Calculated properties

We ran r²SCAN on Nb3Se4 (P6_3/m) and found that its ωp (E ∥ a) is 0.56 eV and its Drude plasma energy ħω_p in the c direction is 2.9 eV.

We ran r2SCAN+U on Cr2ReO6 (P4_2/mnm) and found that its magnetic ordering temperature in the mean-field approximation is 205 K and its Weiss temperature is 128 K.

When IrH2Br6 (C2/c) is calculated with HSE, the largest sphere-integrated Ir moment magnitude is 0.51 Bohr magnetons and the largest sphere-integrated Br moment magnitude is 0.10 Bohr magnetons.

When SrAg2SiSe2S2 (C2) is calculated with r²SCAN, the single-crystal elastic constant C46 is 0.1 GPa.

When a (001)-oriented surface of Y5BiTe5 (C2/m) (top layer a half-occupied layer of Te, then YTe) is calculated with r2SCAN+rVV10, the perpendicular relaxation of the outermost tellurium atoms away from the slab's central plane is 0.06 Å.

When MgAg2GeS4 (I-42m) is calculated with AM05, the formation energy is -0.47 eV/atom.

We ran r2SCAN+SOC on Ag2BeSnSe4 (I-4) (remark: The undoped crystal's own electrons and holes change the coefficient by 10 μV/K or more up to 10¹⁸ per cm³ at 900 K, and the second set's often at heavier doping and lower temperature too. Those values hang on the gap, and on giving electrons and holes the same relaxation time. r2SCAN usually makes a gap too narrow. HSE06 gives these bands a gap of 1.39 eV) and found that its Seebeck coefficient S of the undoped material at 600 K is -509 μV/K and its Seebeck coefficient S of the undoped material at 900 K is -350 μV/K.

When KCa2InCl6 (R3) is calculated with HSE06+BSE, the binding energy of the first direct exciton is 0.770 eV, the first bright exciton energy EX is 3.915 eV and the refractive index at 589 nm including excitonic effects is 1.974.